DFT results

With r²SCAN, we obtain for Y2RhPtGa4 (space group #38) a compression modulus of 111 GPa. With PBEsol, we obtain for In2C3N6 (space group #12) a compression modulus of 97 GPa.